First-principles data

With HSE06, we obtain for CrP2O8 [C2/c] a high-frequency relative permittivity of 3.58, a n of 1.89, a n_max − n_min of 0.251, a reflectivity below the band gap of 0.095 and an electronic polarizability volume of 15.6 Å³ per formula unit.
With HSE06, we obtain for YOF (yttrium oxide fluoride) [P2_1/c] a high-frequency relative permittivity of 2.93, a n of 1.71, a n_max − n_min of 0.105, a reflectivity below the band gap of 0.069 and an electronic polarizability volume of 3.98 Å³ per formula unit. Experimentally, YOF (orthorhombic) has a refractive index of 1.76 (at 589 nm).
With r²SCAN, we obtain for K2PdF6 (potassium hexafluoropalladate(IV)) [P-3m1] a high-frequency relative permittivity of 2.45, an ε_ion of 3.68, a n of 1.57, a n_max − n_min of 0.050, a reflectivity below the band gap of 0.049 and an electronic polarizability volume of 10.1 Å³ per formula unit.
With r2SCAN and r2SCAN+rVV10, we obtain for KHCO3 [P21/c] a high-frequency relative permittivity of 2.24, an ε_ion of 2.48, a n of 1.50, a n_max − n_min of 0.191, a reflectivity below the band gap of 0.040 and an electronic polarizability volume of 5.08 Å³ per formula unit. In the lab, it shows a refractive index of 1.482 (monoclinic, at 589 nm).
With HSE06, we obtain for pyrostilpnite silver orthothioantimonite a high-frequency relative permittivity of 7.53, a n of 2.74, a n_max − n_min of 0.048, a reflectivity below the band gap of 0.217 and an electronic polarizability volume of 25.4 Å³ per formula unit. In experiments on Ag3SbS3 (pyrargyrite, R3c), the refractive index is 3.1 (at 589 nm) and the size of the birefringence is 0.2 (at 589 nm, uniaxial negative).
Calculations on Mg2InWO6 [P1] with HSE06 yield a high-frequency relative permittivity of 4.26, a n of 2.06, a n_max − n_min of 0.048, a reflectivity below the band gap of 0.120 and an electronic polarizability volume of 13.9 Å³ per formula unit.
Calculations on alluaudite-type Na3In2(PO4)3 with r²SCAN yield a high-frequency relative permittivity of 2.75, an ε_ion of 6.99, a n of 1.66, a n_max − n_min of 0.023, a reflectivity below the band gap of 0.061 and an electronic polarizability volume of 21.1 Å³ per formula unit.
With r²SCAN, we obtain for GePN3 [P2_1] a high-frequency relative permittivity of 4.36, an ε_ion of 4.22, a n of 2.09, a n_max − n_min of 0.144, a reflectivity below the band gap of 0.124 and an electronic polarizability volume of 7.53 Å³ per formula unit.
With HSE06, we obtain for zircon-type scandium orthovanadate a high-frequency relative permittivity of 4.31, a n of 2.08, a n_max − n_min of 0.171, a reflectivity below the band gap of 0.122 and an electronic polarizability volume of 8.80 Å³ per formula unit.
With HSE06, we obtain for SrTi(PO4)2 [C2/c] a high-frequency relative permittivity of 3.12, a n of 1.77, a n_max − n_min of 0.090, a reflectivity below the band gap of 0.077 and an electronic polarizability volume of 15.4 Å³ per formula unit.
With HSE06, we obtain for BaNb2O4 [Pbcm] a high-frequency relative permittivity of 7.96, a n of 2.82, a n_max − n_min of 0.960, a reflectivity below the band gap of 0.227 and an electronic polarizability volume of 16.7 Å³ per formula unit.
Calculations on Pb2O(CO3) (dilead oxide carbonate) [P2_12_12_1] with HSE06 yield a high-frequency relative permittivity of 3.91, a n of 1.98, a n_max − n_min of 0.153, a reflectivity below the band gap of 0.108 and an electronic polarizability volume of 13.2 Å³ per formula unit.
With r²SCAN, we obtain for Ag2MgSiS4 [I-4] a high-frequency relative permittivity of 5.25, an ε_ion of 2.42, a n of 2.29, a n_max − n_min of 0.077, a reflectivity below the band gap of 0.154 and an electronic polarizability volume of 24.2 Å³ per formula unit.
Calculations on ilmenite-type magnesium metastannate with HSE06 yield a high-frequency relative permittivity of 3.45, a n of 1.86, a n_max − n_min of 0.085, a reflectivity below the band gap of 0.090 and an electronic polarizability volume of 6.06 Å³ per formula unit.
Calculations on MgZrWO6 [P42nm] with HSE06 yield a high-frequency relative permittivity of 4.51, a n of 2.12, a n_max − n_min of 0.071, a reflectivity below the band gap of 0.129 and an electronic polarizability volume of 13.5 Å³ per formula unit.
With r²SCAN, we obtain for BaAl2Sb2O7 [R32] a high-frequency relative permittivity of 3.26, an ε_ion of 4.94, a n of 1.80, a n_max − n_min of 0.110, a reflectivity below the band gap of 0.082 and an electronic polarizability volume of 21.2 Å³ per formula unit.